Computed values

| formula | symmetry | theory | result |
|---|---|---|---|
| Li14P2O3N6 | P-3 | the Bethe-Salpeter equation (on r²SCAN's bands) | total oscillator strength of the lowest bright exciton 2.61 per nm³; ΔEST 76.7 meV; oscillator strength of the first bright exciton along its strongest polarization direction 3.9 per nm³; BSE-calculated electron–hole binding energy of the lowest-lying spin-singlet exciton 0.890 eV; energy of the first bright exciton relative to the lowest singlet exciton 167 meV; E(first non-dark singlet) − E(S1) 167 meV |
| Ba3Ir2H12 | P-3m1 | the Bethe-Salpeter equation (on r²SCAN's bands) | total oscillator strength of the lowest bright exciton 0.12 per nm³; ΔEST 151.9 meV; oscillator strength of the first bright exciton along its strongest polarization direction 0.4 per nm³; BSE-calculated electron–hole binding energy of the lowest-lying spin-singlet exciton 1.028 eV; energy of the first bright exciton relative to the lowest singlet exciton 327 meV |